Cr1 O3 [P21/c] by r2SCAN+rVV10 => energy spacing of the two uppermost valence bands 0.00 eV